CsNiCl3-type CdCsBr3 | DFT-PBE | unit cell volume (Z = 2): 373.0 Å³ | volume per atom: 37.30 Å³
rhombohedral YLiSSe (R3m) | DFT-r2SCAN | unit cell volume (hexagonal axes): 261.4 Å³ | number of atoms in the cell: 12
Na4TlI5 (Immm) | r²SCAN+rVV10 | unit cell volume (20 atoms): 698.3 Å³
tetragonal ZrTi2C3 (I4/mmm) | optB88-vdW | unit cell volume: 135.9 Å³ | number of formula units Z: 2
tetragonal Ag3La2Sr (P4/mmm) | DFT-r2SCAN | unit cell volume: 170.7 Å³ | number of atoms in the cell: 6
CuBS2 (C222) | r²SCANh | unit cell volume (Z = 10): 562.4 Å³ | volume per atom: 14.06 Å³
Cd2SnS4 (I-42m) | DFT-r2SCAN | unit cell volume (14 atoms): 375.6 Å³
tetragonal HgAgCs2F6 (I4/mmm) | DFT-r2SCAN | unit cell volume: 378.8 Å³ | number of formula units Z: 2
orthorhombic TiO2 (C2221) | DFT-PBE | unit cell volume: 591.4 Å³ | number of formula units Z: 8
rhombohedral NbSSe (R3m) | GFN1-xTB (tight binding) | unit cell volume (hexagonal axes, Z = 3): 147.5 Å³ | volume per atom: 16.39 Å³
triclinic Nb4O5S5 (P-1) | DFT-PBE | unit cell volume (Z = 1): 331.2 Å³ | volume per atom: 23.66 Å³
orthorhombic MgSiO3 (Pbca) | DFT-r2SCAN | unit cell volume: 831.6 Å³ | number of atoms in the cell: 80 | volume per atom: 10.39 Å³
Cs2SrZnBr6 (Fm-3m) | DFT-r2SCAN | unit cell volume (40 atoms): 1414 Å³
monoclinic C7H6P2 (P21) | MACE-MPA-0+D3(BJ) (machine-learned potential) | unit cell volume: 337.7 Å³ | number of formula units Z: 2
delafossite AlAuO2 (R-3m) | r²SCAN+rVV10 | unit cell volume (hexagonal axes): 132.5 Å³ | number of atoms in the cell: 12 | volume per atom: 11.04 Å³
monoclinic MoHfSb4 (Cm) | r²SCANh | unit cell volume (Z = 2): 274.6 Å³
CaScGe (Pnma) | DFT-r2SCAN | unit cell volume: 292.4 Å³ | number of formula units Z: 4
Hf2ZrNbO8 (P-4m2) | MACE-MPA-0 (machine-learned potential) | unit cell volume (12 atoms): 135.5 Å³
LiAlH2 (C2/c) | DFT-r2SCAN | unit cell volume: 225.0 Å³ | number of formula units Z: 4
orthorhombic Ti4HfN5 (Immm) | DFT-PBE | unit cell volume: 201.5 Å³ | number of atoms in the cell: 20 | volume per atom: 10.07 Å³
tetragonal TaAlSr2O6 (P4/mmm) | DFT-r2SCAN | unit cell volume (10 atoms): 120.8 Å³ | volume per atom: 12.08 Å³
Ba2La2Bi2P (I4/mmm) | r²SCAN+rVV10 | unit cell volume: 555.2 Å³ | number of atoms in the cell: 14
tetragonal Ni3Pt2Co3 (P4mm) | EAM (force field) | unit cell volume (8 atoms): 93.19 Å³
HfZr2SnO8 (P2) | DFT-r2SCAN | unit cell volume: 147.1 Å³ | number of formula units Z: 1 | volume per atom: 12.26 Å³
rhombohedral Al4Pt2Rh (R-3m) | vdW-DF2 | unit cell volume (hexagonal axes, Z = 3): 353.1 Å³
orthorhombic Na2PbGeO4 (I222) | DFT-r2SCAN | unit cell volume: 223.0 Å³ | number of formula units Z: 2 | volume per atom: 13.94 Å³
InGaTe2 (P-6m2) | PBE+D3 | unit cell volume: 267.3 Å³ | number of formula units Z: 2
cubic Te (Pm-3m) | DFT-PBEsol (remark: doubtful: two programs disagree under PBEsol) | unit cell volume (1 atom): 31.30 Å³
Ba2Mg2MnF10 (C2/m) | PBE+U | unit cell volume (Z = 4): 859.2 Å³
hexagonal PbPt2Si2 (P63/mmc) | BEEF-vdW | unit cell volume: 199.4 Å³ | number of atoms in the cell: 10
tetragonal VTi2Si2 (P4/mbm) | DFT-HSE06 | unit cell volume (10 atoms): 142.5 Å³ | volume per atom: 14.25 Å³
orthorhombic Bi4Co2Sc5Zr4Hf3 (Amm2) | DFT-PBEsol | unit cell volume (36 atoms): 764.5 Å³